DFT results

## Cs2AgPbF6 (Fm-3m)
r²SCAN results
main component Vzz of the EFG tensor at Cs: 0.00 ×10²¹ V/m²
main component Vzz of the EFG tensor at F: 10.1 ×10²¹ V/m²
quadrupole asymmetry parameter for fluorine: 0.00

## MgZr4N5(201) (C2/m)
r²SCAN results
surface energy σ: 1.63 J m-2

## LiLuScTaO6 (Pm)
r²SCAN results
mass density: 6.88 g/cm³
formation energy ΔEcp relative to the most competing phases: 17 meV per atom
cohesive energy of the solid: 6.90 eV/atom

## ordered Rb0.25K0.5Na0.25Br (P2/m)
QSGW results
calculated band gap Eg: 7.71 eV

## InNiBi (F-43m)
LDA results
elastic tensor component C44: 24.31 GPa
ν (Hill average): 0.347
longitudinal sound velocity vl (polycrystalline): 3.705 km/s
aggregate shear-wave velocity VS: 1.793 km/s
θD^el: 218.2 K

## Sr2MgAu (Amm2)
r²SCAN results
Fermi-level DOS projected onto Sr 4d orbitals (per eV per Sr atom): 0.75
Fermi-level DOS projected onto Au 5d orbitals (per eV per Au atom): 0.038

## BeSe (P4_2/mnm), -1% uniaxial deformation along [001]
TASK results
calculated band gap Eg: 4.22 eV
experiment: unstrained BeSe (F-43m): band gap 4.2 eV

## LiAgAl2Se4 (I-4)
PBEsol results
me*: 0.18 m_e

## 1L-PdSe2/1L-MoSe2
r2SCAN+rVV10 with HSE06 band edges results
remark: this method failed a lab check: barrier for holes
valence band offset Ev(bottom layer) − Ev(top layer): 0.328 eV

## SrRu2GeN (Cmcm)
r²SCAN results
C11: 173 GPa
C12: 107 GPa
C13: 121 GPa
C22: 307 GPa
C23: 102 GPa
C33: 228 GPa

## LaSnSi (Cmcm)
r²SCAN results
K0: 66 GPa

## C10H6N2O6Re2 (P2_1/m)
r2SCAN+rVV10 results
electron effective mass along c: 2.5 m_e